Computed values

We ran HSE06 with spin–orbit coupling on hole-type charge carriers in monoclinic BaSn2F6 [C2/c, No. 15] and found that its 900 K Seebeck coefficient when doped to 1e+18 carriers per cubic centimeter is 784 μV/K, its 900 K Seebeck coefficient when doped to 1e+19 carriers per cubic centimeter is 586 μV/K, its 900 K Seebeck coefficient when doped to 1e+20 carriers per cubic centimeter is 387 μV/K and its 900 K Seebeck coefficient when doped to 1e+21 carriers per cubic centimeter is 190 μV/K. We ran HSE06 with spin–orbit coupling on n-type carriers in orthorhombic ScIrGe [Pnma, No. 62] and found that its 900 K Seebeck coefficient when doped to 1e+18 carriers per cubic centimeter is 16 μV/K, its 900 K Seebeck coefficient when doped to 1e+19 carriers per cubic centimeter is 14 μV/K, its 900 K Seebeck coefficient when doped to 1e+20 carriers per cubic centimeter is -1 μV/K and its 900 K Seebeck coefficient when doped to 1e+21 carriers per cubic centimeter is -90 μV/K. When n-type carriers in trigonal SrAg2Te2 [P-3m1, No. 164] is calculated with r2SCAN with spin–orbit coupling, the 900 K Seebeck coefficient when doped to 1e+18 carriers per cubic centimeter is -402 μV/K, the 900 K Seebeck coefficient when doped to 1e+19 carriers per cubic centimeter is -216 μV/K and the 900 K Seebeck coefficient when doped to 1e+20 carriers per cubic centimeter is -98 μV/K. When n-type carriers in monoclinic InAl2P3 [Cc, No. 9] is calculated with r2SCAN with spin–orbit coupling, the 900 K Seebeck coefficient when doped to 1e+18 carriers per cubic centimeter is -623 μV/K, the 900 K Seebeck coefficient when doped to 1e+19 carriers per cubic centimeter is -426 μV/K, the 900 K Seebeck coefficient when doped to 1e+20 carriers per cubic centimeter is -237 μV/K and the 900 K Seebeck coefficient when doped to 1e+21 carriers per cubic centimeter is -90 μV/K.